Simulation summary

Crystal, Symmetry, Method, Bulk modulus [GPa]
VNi9Sb2, P4/mmm, r2SCAN, 197
PtIr5Al6, Cmmm, PET-OMat-S (machine-learned potential), 217
CaCo3Si2, Imma, r2SCAN, 145
LiZnBN2, I-4m2, r2SCAN, 101